Computed values

HSE06 hybrid DFT gives CmSI (R-3m) a calculated monolayer bandgap Eg of 3.67 eV.
r2SCAN+rVV10 with HSE06 band edges predicts that the GeSe(100) [Pnma]/CuGaO2(01-12) [R-3m] interface has an Ev(film) - Ev(substrate) of 0.719 eV and an Ec(film) - Ec(substrate) of -0.390 eV.